Simulation summary

triclinic Ni3Cu3Pt4Ir4 [P1] by DFT-HSE06 (remark: doubtful: it includes the strain energy of another functional's geometry) -> enthalpy of mixing ΔH_mix from the C2/m end members Ir2Pt2Cu3 and Ir2Pt2Ni3 125.4 meV/atom
tetragonal InPS4 [I-4] by DFT-r2SCAN -> clamped-ion dielectric permittivity ε(∞) 5.11, phonon contribution to the static permittivity 3.37, refraction index 2.26, birefringence δ 0.057, normal-incidence reflectance below the band gap 0.150, clamped-ion polarisability 20.7 Å³ per formula unit; vs experiment: refractive index = 2.4159 (at 643.8 nm, along c)